orthorhombic Ti₂TaN₂ (Cmc2₁) was studied in r²SCAN, where its cell volume equals 688.2 Å³ and its number of formula units Z equals 12.

orthorhombic SiGe (Pmma) was studied in MS2, where its volume of the unit cell equals 85.42 Å³ and its number of formula units Z equals 2.

Within r²SCAN, orthorhombic HfMoSi (Pnma) is found to have a unit cell volume of 197.4 Å³ and a number of formula units Z of 4.

Within HSE, tetragonal Cs₂NiF₄ (I4/mmm) is found to have a unit cell volume of 265.6 Å³ and a number of atoms in the cell of 14.

Within GGA-PBEsol, trigonal Zr₃V₂NbN₆ (P3m1) is found to have a unit cell volume of 125.4 Å³ and a number of formula units Z of 1.

InGa5As6 (P3m1) was studied in GGA-PBEsol, where its conventional cell volume (12 atoms) equals 282.7 Å³.

AgPO3 (P212121) was studied in r2SCAN+rVV10, where its unit cell volume equals 277.8 Å³, its number of formula units Z equals 4 and its volume per atom equals 13.89 Å³.

tetragonal TaZrC₂ (P-4m2) was studied in r²SCAN, where its unit cell volume equals 60.44 Å³ and its number of atoms in the cell equals 4.

trigonal CoP₂O₆ (P-31m) was studied in r²SCAN (remark: not the ground state), where its unit cell volume (9 atoms) equals 77.49 Å³.

trigonal Ge₂InGaTe₅ (P3m1) was studied in rev-vdW-DF2, where its cell volume V (9 atoms) equals 255.0 Å³.

Pb2ZnWO6 (Pmn21) was studied in r2SCAN+rVV10, where its volume of the conventional unit cell (20 atoms) equals 263.4 Å³ and its volume per atom equals 13.17 Å³.

Within r2SCAN+D4, hexagonal SiC (P-6m2) is found to have a cell volume of 17.79 Å³, a number of atoms in the cell of 2 and a volume per atom of 8.893 Å³.